DFT results

We ran r2SCAN+rVV10 on amorphous B45N29H26 at 2.031 g/cm³ (remark: a learned potential made the glass; this method failed its lab check; its conductivities tend to be low) and found that its Allen–Feldman thermal conductivity κAF at 300 K is 1.10 W m⁻¹ K⁻¹ and its α(300 K) is 0.526 mm²/s.
When S-In-Sn glass (11 at.% In and 7 at.% Sn, balance S) is calculated with r2SCAN+rVV10 (remark: a learned potential made the glass; this method failed its lab check; its conductivities tend to be low), the Allen–Feldman thermal conductivity κAF at 300 K is 0.194 W m⁻¹ K⁻¹ and the α(300 K) is 0.134 mm²/s.
When amorphous Sn42Ga29In15Zn14 oxide is calculated with r2SCAN+rVV10 (remark: a learned potential made the glass; this method failed its lab check; its conductivities tend to be low), the Allen–Feldman thermal conductivity κAF at 300 K is 0.839 W m⁻¹ K⁻¹ and the α(300 K) is 0.328 mm²/s.
We ran r2SCAN+rVV10 on aluminum silicon magnesium phosphorus oxide glass (Si/(Al+Si+Mg+P) = 0.3, Mg/(Al+Si+Mg+P) = 0.26, P/(Al+Si+Mg+P) = 0.14) (remark: a learned potential made the glass; this method failed its lab check; its conductivities tend to be low) and found that its Allen–Feldman thermal conductivity κAF at 300 K is 0.998 W m⁻¹ K⁻¹ and its α(300 K) is 0.463 mm²/s.
When C:H glass (44 at.% H, 2.308 g/cm3) is calculated with r2SCAN+rVV10 (remark: a learned potential made the glass; the glass is under strong stress; this method failed its lab check; its conductivities tend to be low), the Allen–Feldman thermal conductivity κAF at 300 K is 1.38 W m⁻¹ K⁻¹ and the α(300 K) is 0.695 mm²/s.
When titanium silicon oxide glass (Ti0.61Si0.39O2) is calculated with r2SCAN+rVV10 (remark: a learned potential made the glass; this method failed its lab check; its conductivities tend to be low), the Allen–Feldman thermal conductivity κAF at 300 K is 0.961 W m⁻¹ K⁻¹ and the α(300 K) is 0.446 mm²/s.
We ran r2SCAN+rVV10 on amorphous Sn51Zn29Zr11In9 oxide (remark: a learned potential made the glass; this method failed its lab check; its conductivities tend to be low) and found that its Allen–Feldman thermal conductivity κAF at 300 K is 0.844 W m⁻¹ K⁻¹ and its α(300 K) is 0.334 mm²/s.
We ran r2SCAN+rVV10 on amorphous As50Sb14Se36 (remark: a learned potential made the glass; this method failed its lab check; its conductivities tend to be low) and found that its Allen–Feldman thermal conductivity κAF at 300 K is 0.145 W m⁻¹ K⁻¹ and its α(300 K) is 0.105 mm²/s.
We ran r2SCAN+rVV10 on Te-As-S-Si glass (27 at.% As, 18 at.% S and 6 at.% Si, balance Te) (remark: a learned potential made the glass; this method failed its lab check; its conductivities tend to be low) and found that its Allen–Feldman thermal conductivity κAF at 300 K is 0.134 W m⁻¹ K⁻¹ and its α(300 K) is 0.108 mm²/s.
When amorphous Ge28Si24As8Se40 is calculated with r2SCAN+rVV10 (remark: a learned potential made the glass; this method failed its lab check; its conductivities tend to be low), the Allen–Feldman thermal conductivity κAF at 300 K is 0.206 W m⁻¹ K⁻¹ and the α(300 K) is 0.142 mm²/s.
We ran r2SCAN+rVV10 on IGTO glass (Sn:In:Ga = 45:32:23) (remark: a learned potential made the glass; this method failed its lab check; its conductivities tend to be low) and found that its Allen–Feldman thermal conductivity κAF at 300 K is 0.806 W m⁻¹ K⁻¹ and its α(300 K) is 0.324 mm²/s.
We ran r2SCAN+rVV10 on indium magnesium silicon oxide glass (Mg/(In+Mg+Si) = 0.24, Si/(In+Mg+Si) = 0.2) (remark: a learned potential made the glass; this method failed its lab check; its conductivities tend to be low) and found that its Allen–Feldman thermal conductivity κAF at 300 K is 0.739 W m⁻¹ K⁻¹ and its α(300 K) is 0.304 mm²/s.
We ran r2SCAN+rVV10 on hafnium titanium aluminum silicon oxide glass (Ti/(Hf+Ti+Al+Si) = 0.24, Al/(Hf+Ti+Al+Si) = 0.11, Si/(Hf+Ti+Al+Si) = 0.08) (remark: a learned potential made the glass; this method failed its lab check; its conductivities tend to be low) and found that its Allen–Feldman thermal conductivity κAF at 300 K is 0.828 W m⁻¹ K⁻¹ and its α(300 K) is 0.331 mm²/s.
When indium zinc silicon oxide glass (Zn/(In+Zn+Si) = 0.25, Si/(In+Zn+Si) = 0.13) is calculated with r2SCAN+rVV10 (remark: a learned potential made the glass; this method failed its lab check; its conductivities tend to be low), the Allen–Feldman thermal conductivity κAF at 300 K is 0.707 W m⁻¹ K⁻¹ and the α(300 K) is 0.290 mm²/s.